First-principles data

Sc₂PdGe (Fm3̄m) by r2SCAN -> energy above the hull (EAH) 86 meV/atom, energy of cohesion 4.85 eV per atom, D(EF) 0.53 per eV per atom, bare linear specific-heat coefficient γb 5.00 mJ/(mol K²), crystallographic density Dx 6.11 g cm⁻³
Zr₃BS₂ (C2/m) by r2SCAN -> energy above the hull (EAH) 32 meV/atom, energy of cohesion 6.37 eV per atom, D(EF) 0.25 per eV per atom, bare linear specific-heat coefficient γb 3.48 mJ/(mol K²), crystallographic density Dx 5.62 g cm⁻³
Ni₂Rh₉Ir (P4/mmm) by r2SCAN -> energy above the hull (EAH) 21 meV/atom, energy of cohesion 5.44 eV per atom, D(EF) 1.01 per eV per atom, bare linear specific-heat coefficient γb 28.7 mJ/(mol K²), crystallographic density Dx 12.8 g cm⁻³, formation energy with SOC 0.011 eV per atom
CoPd₃Al₆ (P3m1) by r2SCAN -> energy above the hull (EAH) 39 meV/atom, energy of cohesion 4.54 eV per atom, D(EF) 0.31 per eV per atom, bare linear specific-heat coefficient γb 7.3 mJ/(mol K²), crystallographic density Dx 5.88 g cm⁻³
Ag2CuGeS4 (Pmn21) by r2SCAN -> energy above the hull (EAH) 30 meV/atom, energy of cohesion 3.45 eV per atom, D(EF) 0.66 per eV per atom, bare linear specific-heat coefficient γb 12.40 mJ/(mol K²), crystallographic density Dx 4.81 g cm⁻³
Ba₂₈Al₁₁ (Imm2) by r2SCAN -> energy above the hull (EAH) 24 meV/atom, energy of cohesion 2.60 eV per atom, D(EF) 0.58 per eV per atom, bare linear specific-heat coefficient γb 53.0 mJ/(mol K²), crystallographic density Dx 3.90 g cm⁻³
CaLaPt₂Ga₂ (P3̄m1) by r2SCAN -> energy above the hull (EAH) 37 meV/atom, energy of cohesion 4.86 eV per atom, D(EF) 0.61 per eV per atom, bare linear specific-heat coefficient γb 8.70 mJ/(mol K²), crystallographic density Dx 9.02 g cm⁻³, formation energy with SOC -1.006 eV per atom
Sc₄CTe₂S (P2/m) by r2SCAN -> energy above the hull (EAH) 58 meV/atom, energy of cohesion 5.29 eV per atom, D(EF) 0.39 per eV per atom, bare linear specific-heat coefficient γb 7.36 mJ/(mol K²), crystallographic density Dx 4.99 g cm⁻³, formation energy with SOC -1.385 eV per atom
Ni₉GaB₈ (Cmcm) by r2SCAN -> energy above the hull (EAH) 26 meV/atom, energy of cohesion 5.48 eV per atom, D(EF) 0.45 per eV per atom, bare linear specific-heat coefficient γb 19.1 mJ/(mol K²), crystallographic density Dx 7.46 g cm⁻³
Ag₅Sc₂Cl₁₂ (C2/m) by r2SCAN+rVV10 -> energy above the hull (EAH) 32 meV/atom, energy of cohesion 3.52 eV per atom, D(EF) 0.09 per eV per atom, bare linear specific-heat coefficient γb 3.8 mJ/(mol K²), crystallographic density Dx 3.94 g cm⁻³
Sr₈Bi₅Se (I4̄) by r2SCAN+rVV10 -> energy above the hull (EAH) 24 meV/atom, energy of cohesion 3.49 eV per atom, D(EF) 0.51 per eV per atom, bare linear specific-heat coefficient γb 16.8 mJ/(mol K²), crystallographic density Dx 6.06 g cm⁻³, formation energy with SOC -1.280 eV per atom
Mg₅Rh₂AgIn₂ (P4/mbm) by r2SCAN -> energy above the hull (EAH) 81 meV/atom, energy of cohesion 3.01 eV per atom, D(EF) 0.32 per eV per atom, bare linear specific-heat coefficient γb 7.4 mJ/(mol K²), crystallographic density Dx 5.86 g cm⁻³
Ni₅Al₃ (Cmmm) by r2SCAN -> energy above the hull (EAH) 0.0 meV/atom, energy of cohesion 4.81 eV per atom, D(EF) 0.47 per eV per atom, bare linear specific-heat coefficient γb 8.88 mJ/(mol K²), crystallographic density Dx 6.85 g cm⁻³ [measured: density 6.7 g/cm³]
Mn₂Pd₉In (P4/mmm) by r2SCAN -> energy above the hull (EAH) 13 meV/atom, energy of cohesion 4.21 eV per atom, D(EF) 0.73 per eV per atom, bare linear specific-heat coefficient γb 20.6 mJ/(mol K²), crystallographic density Dx 10.76 g cm⁻³
Sr₂PdAl₇ (P4̄m2) by r2SCAN -> energy above the hull (EAH) 45 meV/atom, energy of cohesion 3.66 eV per atom, D(EF) 0.35 per eV per atom, bare linear specific-heat coefficient γb 8.2 mJ/(mol K²), crystallographic density Dx 3.64 g cm⁻³
HfZr₃C₄ (Pm3̄m) by r2SCAN -> energy above the hull (EAH) 4 meV/atom, energy of cohesion 7.76 eV per atom, D(EF) 0.12 per eV per atom, bare linear specific-heat coefficient γb 2.32 mJ/(mol K²), crystallographic density Dx 8.03 g cm⁻³, formation energy with SOC -1.020 eV per atom